Calculated properties

r2SCAN meta-GGA gives SrLaAg$_4$ in No. 71 a real part ε$_1$ of the complex permittivity for 633 nm light of -9.4 and an ε″(633 nm) of 10. r2SCAN meta-GGA predicts that Y$_2$Rh$_5$InAl$_2$ in No. 127 has a real part ε$_1$ of the complex permittivity for 633 nm light of -5.0 and an ε″(633 nm) of 19. r2SCAN meta-GGA predicts that Ir$_3$Zn$_7$ in No. 12 has a real part ε$_1$ of the complex permittivity for 633 nm light of -4.4 and an ε″(633 nm) of 16. r2SCAN meta-GGA predicts that MnCo$_5$Al$_4$ in No. 123 has a real part ε$_1$ of the complex permittivity for 633 nm light of 2.3 and an ε″(633 nm) of 15.